tetragonal RuNb2 (space group I4/mmm) by SCAN+rVV10 -> conventional cell volume 97.92 Å³, number of formula units Z 2, volume per atom 16.32 Å³
monoclinic PtSn2HfSe8 (space group Cm) by HSE06+D3 -> conventional cell volume (24 atoms) 609.1 Å³
trigonal Sn2WS3Se3 (space group P3m1) by r2SCAN+rVV10 -> conventional cell volume 205.5 Å³, number of atoms in the cell 9, volume per atom 22.83 Å³
rhombohedral IrLa2Ba (space group R3m) by LDA -> conventional cell volume (hexagonal axes) 438.3 Å³, number of formula units Z 3
monoclinic V2MnAg2Te6 (space group C2/m) by r2SCAN+rVV10 -> conventional cell volume (22 atoms) 562.1 Å³
monoclinic GaYScN3 (space group Cm) by SevenNet-l3i5 (machine-learned potential) -> conventional cell volume (Z = 4) 344.9 Å³
monoclinic AlGa2N2As (space group Cm) by HISS+SOC -> conventional cell volume 166.4 Å³, number of formula units Z 2
Mo2Rh3Zn (space group P4/mmm) by r²SCAN -> conventional cell volume 84.72 Å³, number of atoms in the cell 6